{"compound": "Mn2FeAl", "space_group": "Pmmm", "method": "DFT-r2SCAN", "net magnetic moment μ [μB per atom]": 0.00}
{"compound": "Ca3Ga2P4", "space_group": "C2/c", "system": "Ga on P's site, site 8f at 0.11 0.33 0.48", "method": "r2SCAN with HSE06 band edges", "ZPL for capture of a valence-band hole (initial charge state -2) [eV]": 1.14, "structural relaxation energy after a defect of charge -2 captures a hole [eV]": 0.27, "mean phonon energy of the q → q + 1 hole-capture transition with q = -2 [meV]": 29, "lower bound on the Huang–Rhys factor S for hole capture in charge state -2": 9.3, "crossing-point barrier for nonradiative multiphonon hole capture by the center in charge state -2 [eV]": 0.73, "vertical emission energy for radiative hole capture by the -2 state [eV]": 0.88}
{"compound": "Ba2RuRhSi2", "space_group": "P-4m2", "method": "r2SCAN+rVV10", "minimum rhodium–silicon bond distance d_min [Å]": 2.37, "minimum ruthenium–silicon bond distance d_min [Å]": 2.37, "minimum barium–silicon bond distance d_min [Å]": 3.40}
{"compound": "LaxSc1−xVO4 (x = 0.375)", "space_group": "I4_1/amd, tetragonal", "system": "randomly substituted solid solution", "method": "DFT-r2SCAN", "V/N [Å^3/atom]": 13.0}
{"compound": "Ag2Ga9Y3", "space_group": "Immm, orthorhombic", "method": "DFT-r2SCAN", "CIE L*": 82, "redness (a*)": -2, "CIE b*": 0.00, "CIELAB chroma": 2}
{"compound": "Ge24O72PbSi11", "space_group": "P1, triclinic", "method": "DFT-HSE06", "theoretical VBM–CBM gap [eV]": 4.45}
{"compound": "Al3Ca2Rh2", "space_group": "C2/m, monoclinic", "method": "DFT-r2SCAN", "single-crystal elastic constant C44 [GPa]": 79.0, "single-crystal elastic constant C55 [GPa]": 41.1, "single-crystal elastic constant C66 [GPa]": 35.4, "single-crystal elastic constant C15 [GPa]": -4.6, "single-crystal elastic constant C25 [GPa]": 11.9, "single-crystal elastic constant C35 [GPa]": 25.3}
{"compound": "Ag2S3SiTeZn", "space_group": "P1, triclinic", "method": "r2SCAN+rVV10", "B0 [GPa]": 54}
{"compound": "largely disordered Ba on amorphous ZrO2 with 7 O/nm² between them", "method": "DFT-r2SCAN", "remark": "a learned potential made the glass; this method failed its lab check", "effective work function of the metal on the dielectric [eV]": 3.548}
{"compound": "Nb2Pd3Se8", "space_group": "Pbam, orthorhombic", "method": "r2SCAN+rVV10", "ΔHf [eV/atom]": -0.71}
{"compound": "CsRbBr2Cl4", "space_group": "P-3m1", "system": "3 + 3 superlattice", "method": "DFT-r2SCAN", "harmonic mean of the directional hole effective masses [m0]": 3.159}
{"compound": "beta-OPb", "space_group": "Pbcm, orthorhombic", "system": "vacancy on the O sublattice (V_O)", "method": "r2SCAN+rVV10 with HSE06 band edges", "remark": "further charges may be stable", "ZPL for capture of a valence-band hole (initial charge state 0) [eV]": 1.88, "structural relaxation energy after a defect of charge 0 captures a hole [eV]": 0.47, "mean phonon energy of the q → q + 1 hole-capture transition with q = 0 [meV]": 33, "lower bound on the Huang–Rhys factor S for hole capture in charge state 0": 14.1, "crossing-point barrier for nonradiative multiphonon hole capture by the center in charge state 0 [eV]": 1.07, "vertical emission energy for radiative hole capture by the 0 state [eV]": 1.41}